Calculated properties

crystal & symmetry & system & method & result \\
\hline
BaCa2MgO & P4/mmm, tetragonal & at the lattice parameters of BaSr2MgO & r²SCAN & electronic density of states near the Fermi level (within about 0.2 eV) 0.614 states/eV per atom \\
PbZnVO4(OH) & Pnma & - & r²SCAN & Vzz(V) 1.13 ×10²¹ V/m²; η of the EFG at V 0.37; V quadrupolar coupling magnitude 1.42 MHz; highest V NQR frequency 0.299 MHz; Vzz(H) 3.44 ×10²¹ V/m²; η of the EFG at H 0.00 \\
CaHfSi2O7 & C2, monoclinic & - & r²SCAN & mean on-site interatomic force constant (IFC) for Ca 145 N/m; mean on-site interatomic force constant (IFC) for Hf 408 N/m; mean on-site interatomic force constant (IFC) for Si 726 N/m; mean on-site interatomic force constant (IFC) for O 315 N/m \\
Pnma YAlO3(001) on Pnma NdGaO3(100) & - & - & r²SCAN+rVV10 & work of interfacial separation 3.80 J/m^2; minimum interfacial distance 1.86 Å; interface dipole potential step ΔV -0.0737 eV \\
ScAgSe2 & P-3m1, trigonal & - & HSE12 & calculated band gap 1.88 eV \\
thortveitite-type indium germanate & C2/m, monoclinic & substitutional silver on the indium site, 1 out of 6 & GW (G₀W₀@r²SCAN) & calculated energy gap between occupied and unoccupied states 1.977 eV \\
Sc3SiSe2 & C2/c, monoclinic & - & r²SCAN & one-dimensional r.m.s. amplitude of vibration of scandium atoms at 0 K 0.047 Å; one-dimensional r.m.s. amplitude of vibration of silicon atoms at 0 K 0.048 Å; one-dimensional r.m.s. amplitude of vibration of selenium atoms at 0 K 0.040 Å \\
Sc6IrIn5 & Immm, orthorhombic & - & r²SCAN & volume-normalised absorption cross-section of a small spherical particle in water over 400–700 nm 14 μm²/μm³; volume-normalised absorption cross-section of a small spherical particle in water over 700–1350 nm 6.1 μm²/μm³ \\
Ga2PN & P4/mmm, tetragonal & -2.4% (001) biaxial strain & r²SCAN & ε⊥ (normal to the (001) plane) 1.696 % \\
K4NdDy3Te8 & R-3m, rhombohedral & neutral missing dysprosium atom, in the dysprosium-rich limit & r²SCAN+rVV10 & E_f (unrelaxed) 7.71 eV \\
Ti2Ta3Ru & P63/mmc, hexagonal & - & r²SCAN & mean Bader charge on titanium atoms 1.23 e; mean Bader charge on tantalum atoms -0.17 e; mean Bader charge on ruthenium atoms -1.96 e \\
ordered Pt2Ge0.5Si0.5 & P4/mmm, tetragonal & - & r²SCAN & density of states at the Fermi energy including spin-orbit interaction 0.25 per eV per atom \\
V6CrFe & Cmmm, orthorhombic & - & r²SCAN & mean Bader charge on vanadium atoms 0.28 e; mean Bader charge on chromium atoms -0.50 e; mean Bader charge on iron atoms -1.21 e \\
MnTa19Nb4S16 & Pm, monoclinic & - & LDA & modulus of rigidity 74 GPa; Young's modulus E 189 GPa \\
Tl3In3SnBr8 & R-3m, rhombohedral & - & r²SCAN+rVV10 & Sn–Br nearest-neighbor distance 3.01 Å; In–Br nearest-neighbor distance 3.27 Å; Tl–Br nearest-neighbor distance 3.29 Å \\
tetragonal chalcocite (copper(I) sulfide) & - & - & r²SCAN & Vzz(Cu) 5.62 ×10²¹ V/m²; η of the EFG at Cu 0.45; Cu quadrupolar coupling magnitude 29.9 MHz; highest Cu NQR frequency 15.4 MHz; Vzz(S) -6.50 ×10²¹ V/m²; η of the EFG at S 0.35 \\